1. rhombohedral titanium ruthenium arsenide (Ti₂Ru₃As₂) [R3m], carbon-for-arsenic substitution, site 3a at 0 0 0.25, in the growth that favours it most: r2SCAN with HSE06 band edges charge-state 0 formation energy (E_F at the VB maximum) 3.77 eV, charge-state -1 formation energy (E_F at the VB maximum) 3.78 eV